Computed values

crystal, symmetry, functional, wavelength (dip in reflectance) [nm], reflectance (dip in reflectance) [%]
orthorhombic intermetallic BaLaMg₆, Amm2, r²SCAN, 410, 51
tetragonal intermetallic LaMgCoAl₂, P4/mmm, r²SCAN, 700, 46
Hf3Zr4P8, C2/m, r²SCAN, 510, 34
monoclinic intermetallic Ca₂PtSn, P2₁/m, r²SCAN, 460, 31
hexagonal Pt₆In₅B₂ (platinum indium boride), P6̄2m, r²SCAN, 630, 48
tetragonal intermetallic NiAuZn₂, I4/mmm, r²SCAN, 520, 47
hexagonal Ba₂PdAgSb₂ (barium palladium silver antimonide), P6̄m2, r²SCAN+rVV10, 420, 26
orthorhombic C1 Ge1 Sc4 Sn1, Cmcm, r²SCAN, 410, 40
cubic RhPtSi (rhodium platinum silicide), F4̄3m, r²SCAN, 720, 57
rhombohedral intermetallic Mg₄NiAu₂, R3̄m, r²SCAN, 550, 59
CaLaAgZn, F-43m, r²SCAN, 420, 34
Cu3TiTe2S2, Cmm2, r²SCAN, 690, 19